First-principles data

With r2SCAN with HSE06 band edges, we obtain for a C-for-O substitution in CaAu$_{2}$O$_{4}$ in No. 88 an emission width at 300 K (hole capture at charge -1) of 0.36 eV.